Crystal; Theory; Remark; Calculated energy gap of the insulator [eV]
GaN–a-Ga0.9Be0.1O1.45 interface; dielectric-dependent PBE0; a learned potential made the glass; 4.773